* monoclinic Hf3NiPd3As4 (Pm): r2SCAN ⟨ω_ph⟩ 148 1/cm, Θ_D from the first moment of the phonon DOS 285 K, largest frequency gap in the phonon band structure 8 1/cm, ZPVE 27.6 meV/atom, gravimetric heat capacity at constant volume (298 K) 0.215 J/g·K